ZnAs2O3Cl2 in No. 62 by HSE06 => calculated minimum direct energy gap 5.59 eV
BaBO2(OH) in P21/c by HSE06 => calculated minimum direct energy gap 6.48 eV
Ba3Pb5S8 in No. 160 by r2SCAN+rVV10 => calculated minimum direct energy gap 1.67 eV
NaAs2F7 in No. 58 by HSE06 => calculated minimum direct energy gap 6.65 eV
K2HgTiO4 in No. 38 by HSE06 => calculated minimum direct energy gap 3.07 eV, calculated electronic band gap Eg with SOC included 2.46 eV
KTl2MnCl5 in No. 123 by r2SCAN+rVV10 => calculated minimum direct energy gap 3.39 eV
ZnIn2Cl4 in No. 62 by HSE06 => calculated minimum direct energy gap 4.11 eV
MgAl2Te4 in No. 82 by HSEsol => calculated minimum direct energy gap 2.87 eV, calculated density 4.40 g cm⁻³, energy relative to competing phases -23 meV atom⁻¹
MgHfF6 in Fm-3m by r²SCAN => calculated minimum direct energy gap 8.36 eV
CsYO2 in P63/mmc by HSE06 => calculated minimum direct energy gap 4.52 eV
RbLuSe2 in No. 166 by HSE06 => calculated minimum direct energy gap 3.60 eV
NaHgPO4 in No. 63 by HSE06 => calculated minimum direct energy gap 3.51 eV